DFT results

Q: What does r²SCAN give for orthorhombic Ga2Sr3Ge3 in Cmcm?
A: The reflectance (λ = 450 nm) is 51 %, the reflectance (λ = 550 nm) is 47 %, the reflectance (λ = 633 nm) is 45 % and the reflectance (λ = 650 nm) is 44 %.